HSE06 run on BeIn2SnAs2P2 (C2) (remark: without LO-TO splitting) finished: maximum zone-center phonon frequency (no LO-TO splitting) = 530 cm⁻¹
PBEsol run on Cd3V (#221) (remark: without LO-TO splitting) finished: maximum zone-center phonon frequency (no LO-TO splitting) = 184 cm⁻¹
r2SCAN run on ZnMg2SeS2 (#36) (remark: without LO-TO splitting) finished: maximum zone-center phonon frequency (no LO-TO splitting) = 345 cm⁻¹
r²SCAN+D3(BJ) run on AuSbS2 (#62) (remark: without LO-TO splitting) finished: maximum zone-center phonon frequency (no LO-TO splitting) = 330 cm⁻¹